Within r2SCAN, Li2BaSbH (Cmcm) is found to have a d_NN(Li–H) of 1.95 Å, a d_NN(Li–Sb) of 2.82 Å and a d_NN(Ba–H) of 3.15 Å.